DFT results

## tetragonal Ag1 La1 Zr2 [P4mm]
r2SCAN results
conventional cell volume: 100.0 Å³
number of formula units Z: 1

## monoclinic N1 Sb1 Te1 [P2_1/c]
HSE06+D3(BJ) results
conventional cell volume (Z = 4): 389.2 Å³

## tetragonal Ag2 Na2 Se1 Te1 [P4mm]
LDA results
conventional cell volume (6 atoms): 131.7 Å³

## monoclinic C3 Mo1 Ta1 Ti1 [C2/m]
r2SCAN results
conventional cell volume: 253.2 Å³
number of atoms in the cell: 24

## orthorhombic caesium chlorochromate (CsCrO3Cl) [Pnma]
r2SCAN results
conventional cell volume: 522.0 Å³
number of atoms in the cell: 24

## monoclinic Cr3 Mo1 Na3 O8 [C2/m]
r2SCAN+U results
conventional cell volume (30 atoms): 336.3 Å³
volume per atom: 11.21 Å³

## monoclinic Cd2 La1 Na1 P4 Zn2 [Pm]
PET-MAD-S 1.6 (machine-learned potential) results
conventional cell volume: 215.0 Å³
number of formula units Z: 1

## rhombohedral Ba3 O4 Zn1 [R-3c]
PBEsol results
conventional cell volume (hexagonal axes): 868.0 Å³
number of formula units Z: 6

## trigonal Ag1 B1 [P-3m1]
r2SCAN results
conventional cell volume (4 atoms): 51.54 Å³

## rhombohedral sodium metaniobate (NaNbO3) [R-3c]
r2SCAN results
conventional cell volume (hexagonal axes, 60 atoms): 780.0 Å³
volume per atom: 13.00 Å³

## W3MoSi8 [P2/m]
PET-OMat-S (machine-learned potential) results
conventional cell volume (12 atoms): 163.8 Å³

## trigonal Br6 Cd1 Sn2 [P-31m]
rev-vdW-DF2 results
conventional cell volume (Z = 1): 294.5 Å³
volume per atom: 32.73 Å³